First-principles data

Crystal, Space group, Theory, Result
K2BeSnF6, P1, r²SCAN, electron mass (at 2° from a) 0.92 m_e; electron mass (at 12° from the normal to the ac plane) 1.6 m_e; electron mass (at 2° from the normal to the ab plane) 18 m_e
Tl2UI4F2, C2/m, r²SCAN+U, electron mass (along b) 39 m_e
CdSnAsP, Cc, r²SCAN+rVV10, electron mass (at 4° from the normal to the ab plane) 0.042 m_e; electron mass (at 4° from a) 0.051 m_e; electron mass (along b) 0.052 m_e